Calculations on the (11-20) surface of ZnZr(SO4)3 (R3c) (ending in 4 O over S and S) with DFT-r2SCAN yield a position of filled surface states above the valence band edge of 1.77 eV and a half the trace of the surface stress tensor (tensile positive) of 0.8 N/m.

Calculations on the (112) scheelite NbLuO₄ surface (I4₁/a) (terminated by O over 2 O) with DFT-r2SCAN yield a position of filled surface states above the valence band edge of 0.25 eV and a half the trace of the surface stress tensor (tensile positive) of 1.3 N/m.